Simulation summary

compound & symmetry & functional & result \\
\hline
Ni6In2C & P4/mmm & r²SCAN & field gradient Vzz (In) 0.40 ×10²¹ V/m²; field gradient's asymmetry (In) 0.00; quadrupole coupling size (In) 7.51 MHz; highest NQR line (In) 1.25 MHz; field gradient Vzz (C) 0.03 ×10²¹ V/m² \\
WCoBa2O6 & Fm-3m & r2SCAN+U & field gradient Vzz (Ba) 0.29 ×10²¹ V/m²; field gradient's asymmetry (Ba) 0.00; quadrupole coupling size (Ba) 1.66 MHz; highest NQR line (Ba) 0.832 MHz; field gradient Vzz (Co) 9.63 ×10²¹ V/m²; field gradient's asymmetry (Co) 0.00 \\